Calculated properties

Pb3Sn2SeTe4 in R-3m, #166
functional: TM
calculated minimum direct band gap: 0.345 eV